Computed values

| formula | space group | theory | remark | result |
|---|---|---|---|---|
| Ag₂TeO₃ | P2₁/c | r2SCAN meta-GGA | - | ε_inf 5.28; lattice contribution to the static dielectric constant 6.51; index of refraction (n) 2.30; optical anisotropy Δn 0.074; sub-bandgap reflectance 0.155; electronic polarizability volume 12.9 Å³ per formula unit |
| SnCrAgS₃ | Cmcm | HSE06 hybrid DFT | - | ε_inf 9.61; index of refraction (n) 3.10; optical anisotropy Δn 0.260; sub-bandgap reflectance 0.262; electronic polarizability volume 22.4 Å³ per formula unit |
| AgSr₃SbO₆ | R3̄c | HSE06 hybrid DFT | - | ε_inf 3.60; index of refraction (n) 1.90; optical anisotropy Δn 0.080; sub-bandgap reflectance 0.096; electronic polarizability volume 18.1 Å³ per formula unit |
| Mo₃Cs₂O₁₀ | C2/c | r2SCANh | - | ε_inf 2.92; minimum optical phonon frequency at q = 0 34 cm-1; maximum phonon frequency ω_max at Γ (with NAC) 1006 cm-1 |
| Bi₆SeO₁₂ | R3̄ | r2SCAN meta-GGA | - | ε_inf 5.92; lattice contribution to the static dielectric constant 26.2; index of refraction (n) 2.43; optical anisotropy Δn 0.199; sub-bandgap reflectance 0.174; electronic polarizability volume 42.6 Å³ per formula unit |
| Y3AlSe6 | Cmc21 | r2SCAN and r2SCAN+rVV10 | - | ε_inf 6.64; lattice contribution to the static dielectric constant 6.11; index of refraction (n) 2.58; optical anisotropy Δn 0.059; sub-bandgap reflectance 0.194; electronic polarizability volume 40.1 Å³ per formula unit |
| ZnBi₂F₈ | C2/m | HSE06 hybrid DFT | - | ε_inf 2.80; index of refraction (n) 1.67; optical anisotropy Δn 0.037; sub-bandgap reflectance 0.063; electronic polarizability volume 14.2 Å³ per formula unit |
| MnCa₂BaSe₄ | Cmcm | r2SCAN+rVV10 and HSE06 | has imaginary modes | ε_inf 5.22; index of refraction (n) 2.28; optical anisotropy Δn 0.025; sub-bandgap reflectance 0.153; electronic polarizability volume 30.6 Å³ per formula unit; wavenumber of the highest-lying longitudinal polar phonon 276 cm-1 |